DFT results

Zr-Ru-Al compound Zr2RuAl3 (P63/mmc), (10-10) facet / DFT-r2SCAN / work function 3.69 eV
Y-Sc-Ir-Zn compound YScIrZn (F-43m), (110) facet, 4.7 Å film / DFT-r2SCAN / work function 3.11 eV
YSc4O (Cmcm), (021) surface / r²SCAN+rVV10 / work function 3.14 eV
Ni-Cu-Al compound NiCuAl (Cmcm), (131) facet, no spin / DFT-r2SCAN / work function 4.88 eV
Ba-Sr-Ca compound Ba4Sr4Ca5 (I4/m), (100) facet, 7.4 Å film / r²SCAN+D3(BJ) / work function 2.32 eV
Ti4CN3 (P2/c), (121) facet, Ti4CN3-terminated, with Ti4CN3 beneath / DFT-r2SCAN / work function 3.02 eV
hafnium gallium carbide Hf4GaC2 (Cmcm), (130) facet / DFT-r2SCAN / work function 3.93 eV
Mn-Ga compound MnGa (I41/amd), (001) facet / DFT-r2SCAN / work function 4.47 eV
yttrium indium nitride Y9In3N2 (P-3m1), (10-11) facet, Y3In3-terminated, with Y6N2 beneath / DFT-r2SCAN / work function 3.05 eV
barium gallium hydride BaGa2H2 (P-3m1), (10-11) facet, H-terminated, with Ga beneath / DFT-r2SCAN / work function 3.54 eV
Ba2In2Bi2P (C2/m), (010) surface, 10.8 Å film / DFT-PBEsol / work function 3.54 eV
B13N2 (R-3m), (21-31) surface, ending in 2 B over 2 B and B / DFT-r2SCAN / work function 4.64 eV